Simulation summary

We ran r2SCAN with spin–orbit coupling on hexagonal DyCuSn (P63/mmc) (remark: The undoped crystal's own electrons and holes change the coefficient by 10 μV/K or more up to 10²¹ per cm³ at 300 K, up to 10²¹ at 600 K and up to 10²¹ at 900 K, and the second set's often at heavier doping and lower temperature too. Those values, of which some even have their sign reversed, hang on the overlap, and on giving electrons and holes the same relaxation time. r2SCAN can close a real gap. In the DFT code and without spin-orbit coupling, HSE06 gives these bands no gap) and found that its undoped conductivity over relaxation time (300 K) is 200 ×10¹⁸ per Ω m s, its undoped conductivity over relaxation time (600 K) is 200 ×10¹⁸ per Ω m s and its undoped conductivity over relaxation time (900 K) is 200 ×10¹⁸ per Ω m s. When monoclinic HgCd2S3 (Cc) is calculated with r2SCAN with spin–orbit coupling (remark: The undoped crystal's own electrons and holes change the coefficient by 10 μV/K or more up to 10¹⁸ per cm³ at 900 K, and the second set's often at heavier doping and lower temperature too. Those values hang on the gap, and on giving electrons and holes the same relaxation time. r2SCAN usually makes a gap too narrow. HSE06 gives these bands a gap of 1.51 eV), the undoped conductivity over relaxation time (600 K) is 0.00070 ×10¹⁸ per Ω m s and the undoped conductivity over relaxation time (900 K) is 0.025 ×10¹⁸ per Ω m s. We ran HSE06 with spin–orbit coupling on orthorhombic ScIrGe (Pnma) and found that its undoped conductivity over relaxation time (300 K) is 11 ×10¹⁸ per Ω m s, its undoped conductivity over relaxation time (600 K) is 17 ×10¹⁸ per Ω m s and its undoped conductivity over relaxation time (900 K) is 24 ×10¹⁸ per Ω m s. We ran r2SCAN with spin–orbit coupling on Zn2In2S5 (P63mc) (remark: The undoped crystal's own electrons and holes change the coefficient by 10 μV/K or more up to 10¹⁹ per cm³ at 600 K and up to 10¹⁹ at 900 K, and the second set's often at heavier doping and lower temperature too. Those values, of which some even have their sign reversed, hang on the gap, and on giving electrons and holes the same relaxation time. r2SCAN usually makes a gap too narrow. HSE06 gives these bands a gap of 0.85 eV) and found that its undoped conductivity over relaxation time (a, 300 K) is 0.0013 ×10¹⁸ per Ω m s, its undoped conductivity over relaxation time (a, 600 K) is 0.12 ×10¹⁸ per Ω m s and its undoped conductivity over relaxation time (a, 900 K) is 0.66 ×10¹⁸ per Ω m s.